DFT results

| formula | symmetry | functional | remark | result |
|---|---|---|---|---|
| Sr2Pb6La4V5S22 | P-1 | r²SCAN+rVV10 | - | unit-cell volume 885.7 Å³; number of formula units Z 1 |
| Ca2GeO4 | P21/c | PBEsol | - | unit-cell volume (Z = 4) 395.6 Å³ |
| BaAl2ZrO6 | P4/mmm | rigid-ion Morse (force field) | - | unit-cell volume 105.6 Å³; number of formula units Z 1 |
| TaNi12Si3 | Im-3m | r2SCAN | - | unit-cell volume (32 atoms) 346.2 Å³; volume per atom 10.82 Å³ |
| CuZr3(P2O7)4 | P1 | r2SCAN | - | unit-cell volume 561.6 Å³; number of atoms in the cell 40; volume per atom 14.04 Å³ |
| Hf4AuCdC2 | P-6m2 | TM | - | unit-cell volume (Z = 1) 132.8 Å³; volume per atom 16.60 Å³ |
| LaCu3Ge | Cm | PET-OMat-S (machine-learned potential) | - | unit-cell volume (10 atoms) 178.1 Å³ |
| Ni3PtSi4 | P21/m | r2SCAN | - | unit-cell volume 203.5 Å³; number of formula units Z 2 |
| YInGa2O6 | R3 | PBE | - | unit-cell volume (hexagonal axes) 360.5 Å³; number of atoms in the cell 30 |
| MgO | F-43m | rSCAN | - | unit-cell volume (8 atoms) 94.85 Å³ |
| Sr5Mn5O13 | P4/m | PBEsol | not the ground state | unit-cell volume 277.8 Å³; number of formula units Z 1 |
| AgPd2Sn | P4/mmm | PET-OMAD-S (machine-learned potential) | - | unit-cell volume 65.25 Å³; number of formula units Z 1; volume per atom 16.31 Å³ |
| Rh3GaC | Pm-3m | r²SCAN+rVV10 | - | unit-cell volume 64.15 Å³; number of formula units Z 1 |
| InTaO4 | I41/amd | PBEsol | - | unit-cell volume 292.3 Å³; number of atoms in the cell 24 |
| WAs2 | P-6m2 | HSE06 | - | unit-cell volume 56.44 Å³; number of formula units Z 1 |
| In2GaAlN4 | I-4 | GFN1-xTB (tight binding) | - | unit-cell volume 234.5 Å³; number of atoms in the cell 16 |
| BaAl2O4 | C2 | r2SCAN | - | unit-cell volume (28 atoms) 417.1 Å³ |
| MoWSSe3 | P3m1 | PBE+D3(BJ) | - | unit-cell volume 115.0 Å³; number of atoms in the cell 6 |
| KP3 | R3 | HSE06 | - | unit-cell volume (hexagonal axes, Z = 18) 2331 Å³; volume per atom 32.37 Å³ |
| Cd2Al | Immm | WC | - | unit-cell volume 117.1 Å³; number of formula units Z 2 |
| Pd7Li | Fm-3m | LDA | - | unit-cell volume 443.6 Å³; number of atoms in the cell 32 |
| Ruddlesden-Popper Ba2PbO4 | I4/mmm | r²SCAN+rVV10 | - | unit-cell volume 246.1 Å³; number of atoms in the cell 14 |
| TiNi2Pt10Zn3 | P4/mmm | r2SCAN | - | unit-cell volume (16 atoms) 228.0 Å³ |
| AlSiS | R-3m | optB88-vdW | - | unit-cell volume (hexagonal axes, 18 atoms) 398.2 Å³; volume per atom 22.12 Å³ |
| Ti2SnC | R3m | HSE12s | - | unit-cell volume (hexagonal axes, 12 atoms) 175.4 Å³ |
| Sc11Ga20NbO48 | F222 | r2SCAN | - | unit-cell volume 3414 Å³; number of atoms in the cell 320 |
| Ba4CuGaSi2 | Amm2 | r²SCAN+rVV10 | - | unit-cell volume (Z = 2) 508.2 Å³ |
| Fe8Ir3Al | Imm2 | r2SCAN | - | unit-cell volume 305.5 Å³; number of formula units Z 2 |
| In15SbO24 | R3 | HSE06 | - | unit-cell volume (hexagonal axes) 1582 Å³; number of atoms in the cell 120; volume per atom 13.18 Å³ |
| hexagonal Li3P | - | LAK | - | unit-cell volume (8 atoms) 116.5 Å³ |
| NbW4Cr5 | P4/mmm | r2SCAN | - | unit-cell volume 138.4 Å³; number of atoms in the cell 10 |
| ZnC4H4SeS3 | P1 | MACE-MPA-0 (machine-learned potential) | - | unit-cell volume 232.3 Å³; number of formula units Z 1 |